formula; space group; system; method; remark; result
FeCo5Ga2; I4/mmm; +2% uniaxial strain along [100], other dimensions held; SevenNet-0 (machine-learned potential); -; "E(ε) − E(0) 3.636 meV/atom; uniaxial normal stress (compression negative) 4.908 GPa"
In3Ga3NP4As; P1; +1.5% biaxial strain parallel to (010); PET-OMAD-S+D3(BJ) (machine-learned potential); -; "E(ε) − E(0) 3.916 meV/atom; mean in-plane stress σ_∥ (positive = tensile) 2.047 GPa"
PdSn3; Cmce; +3% (100) biaxial strain, out-of-plane dimension fixed; PET-OMat-S (machine-learned potential); -; "E(ε) − E(0) 18.46 meV/atom; mean in-plane stress σ_∥ (positive = tensile) 3.734 GPa"
rutile MgF2; P42/mnm; +3% shear strain between [001] and [110]; DFT-PBEsol; -; "E(ε) − E(0) 1.631 meV/atom; shear stress 1.589 GPa"
K4GaBr5; I4; +2% biaxial strain in the (001) plane; DFT-PBEsol; -; "E(ε) − E(0) 3.275 meV/atom; mean in-plane stress σ_∥ (positive = tensile) 0.728 GPa"
InAl2As3; Imm2; -1.2% biaxial strain parallel to (001); DFT-PBEsol; -; "E(ε) − E(0) 2.193 meV/atom; mean in-plane stress σ_∥ (positive = tensile) -1.194 GPa"
YLuAu6; Pmm2; under uniaxial strain of -0.75% in the [001] direction; PET-OMat-S (machine-learned potential); -; "E(ε) − E(0) 0.369 meV/atom; uniaxial normal stress (compression negative) -0.736 GPa"
BaNiF6; R-3m; +4.5% (0001) biaxial strain, out-of-plane dimension fixed; SevenNet-l3i5 (machine-learned potential); -; "E(ε) − E(0) 16.83 meV/atom; mean in-plane stress σ_∥ (positive = tensile) 3.652 GPa"
SiGe; R-3m; -1.5% biaxial strain parallel to (0001); Tersoff (force field); -; "E(ε) − E(0) 6.124 meV/atom; mean in-plane stress σ_∥ (positive = tensile) -3.135 GPa"
CdAs2; I4_122; under uniaxial strain of -2.4% in the [110] direction; DFT-r2SCAN; -; "E(ε) − E(0) 3.430 meV/atom; uniaxial normal stress (compression negative) -1.666 GPa"
Sc2Ni2Si; Immm; -2.25% (001) biaxial strain, out-of-plane dimension fixed; SevenNet-l3i5 (machine-learned potential); -; "E(ε) − E(0) 18.46 meV/atom; mean in-plane stress σ_∥ (positive = tensile) -8.902 GPa"
MnRe3Ga4Si4; I4mm; under uniaxial strain of -1.5% in the [110] direction; DFT-PBEsol; -; "E(ε) − E(0) 2.799 meV/atom; uniaxial normal stress (compression negative) -4.722 GPa"
TaAs; I4_1md; under uniaxial strain of +2% in the [100] direction; HISS; -; "E(ε) − E(0) 5.053 meV/atom; uniaxial normal stress (compression negative) 4.876 GPa"
hcp Au; P63/mmc; -1% uniaxial strain along [11-20]; DFT-PBEsol; doubtful: the k-mesh, or the interpolation on it, may be too coarse; "E(ε) − E(0) 0.788 meV/atom; uniaxial normal stress (compression negative) -1.598 GPa"
KNaSr2Cl6; R3; under uniaxial strain of +2.25% in the [11-20] direction; DFT-PBEsol; -; "E(ε) − E(0) 0.868 meV/atom; uniaxial normal stress (compression negative) 0.458 GPa"
Ba4PI4Br; C2/m; -1.6% biaxial strain parallel to (100); DFT-PBEsol; -; "E(ε) − E(0) 3.179 meV/atom; mean in-plane stress σ_∥ (positive = tensile) -0.777 GPa"
Ba2AuP; Fm-3m; +1.5% biaxial strain parallel to (111); DFT-r2SCAN; -; "E(ε) − E(0) 2.899 meV/atom; mean in-plane stress σ_∥ (positive = tensile) 0.995 GPa"
Ca6ZrSe8; Fm-3m; -2.25% biaxial strain in the (001) plane; PET-MAD-S 1.6 (machine-learned potential); -; "E(ε) − E(0) 10.02 meV/atom; mean in-plane stress σ_∥ (positive = tensile) -2.762 GPa"